Calculated properties

When trigonal Ca1 Eu3 Sn8 [P-3m1] is calculated with HISS (remark: doubtful: it relaxed to a cell whose proportions differ from the given one's by over 8%), the cell volume V is 379.9 Å³, the number of atoms in the cell is 12 and the volume per atom is 31.66 Å³.
When α-SnSe is calculated with HSE06, the unit cell volume is 221.3 Å³ and the number of atoms in the cell is 8.
When ZnGeO3 ilmenite is calculated with r²SCAN+rVV10, the conventional cell volume (hexagonal axes) is 294.3 Å³ and the number of formula units Z is 6.
We ran PET-OMAD-S+D3(BJ) (machine-learned potential) on ZnSbI [Cmcm] and found that its unit cell volume (12 atoms) is 372.4 Å³.